Computed values

formula	space group	functional	result
Ag1 La1 Si2	Cmcm	PBEsol	unit-cell volume (Z = 4) 316.0 Å³
B3 titanium nitride	-	r²SCAN	conventional cell volume 95.84 Å³; number of formula units Z 4
S5 Se1 Ti3	Cm	r2SCAN+rVV10	volume of the unit cell (18 atoms) 356.3 Å³; volume per atom 19.79 Å³
Al1 In1 S2 Te1	Cm	PET-OMat-S+D3(BJ) (machine-learned potential)	unit cell volume (20 atoms) 502.8 Å³
Ge3 Ni1 Sr2	P6/mmm	r²SCAN	cell volume V (Z = 2) 282.5 Å³
As1 Mg1 Na1	P4/nmm	r²SCAN	cell volume (6 atoms) 136.4 Å³
YScAu2Ge2	P3m1	SevenNet-l3i5 (machine-learned potential)	unit cell volume (Z = 1) 121.7 Å³
Ba2 O6 Ti1 Zr1	Fm3̄m	MACE-MPA-0 (machine-learned potential)	unit cell volume (40 atoms) 568.7 Å³
Ga1 Hg1 La1	P6₃/mmc	PBEsol	unit-cell volume 146.4 Å³; number of atoms in the cell 6
HfZrTi2O8	P422	r²SCAN	unit cell volume 125.3 Å³; number of atoms in the cell 12
Au2 Ba2 Sn1	Immm	MACE-MPA-0 (machine-learned potential)	cell volume V 313.9 Å³; number of formula units Z 2; volume per atom 31.39 Å³
Mg3 Pt1 Sn1	C2/m	r²SCAN	volume of the conventional unit cell 415.4 Å³; number of atoms in the cell 20
CrSb3Se8	R-3m	rev-vdW-DF2	cell volume (hexagonal axes, Z = 3) 914.3 Å³
As1 Be1 Ca1 F1	P4/nmm	r²SCAN	unit cell volume 124.1 Å³; number of atoms in the cell 8
Ge1 Ir3	I4/mcm	rSCAN	volume of the unit cell 229.5 Å³; number of formula units Z 4; volume per atom 14.34 Å³
Ge1 In1 Ir2 Mg4	P6̄m2	r²SCAN	unit cell volume 146.3 Å³; number of formula units Z 1; volume per atom 18.29 Å³